With r²SCAN+rVV10, we obtain for I-42m Cu2ZnSiTe4(001) on C2/m Ga2O3(100) a work of separation of 0.476 J/m2, a shortest nearest-neighbor distance across the interface of 2.13 Å and an interface dipole Δ of 0.260 eV. Calculations on orthorhombic Ca2Ge (100) covered by hexagonal TaS2 (0001) with r²SCAN+rVV10 (remark: this method failed a lab check: work of separation) yield a work of separation of 1.68 J/m2. Calculations on trigonal La2O2S (0001) covered by trigonal Ge2As2Te5 (0001) with r²SCAN+rVV10 yield a work of separation of 0.410 J/m2, a shortest nearest-neighbor distance across the interface of 3.55 Å and an interface dipole Δ of 0.103 eV. Calculations on Pm-3m Ca3BiN(100) on Fm-3m PbSe(100) with r²SCAN+rVV10 yield a work of separation of 0.96 J/m2 and a shortest nearest-neighbor distance across the interface of 2.25 Å.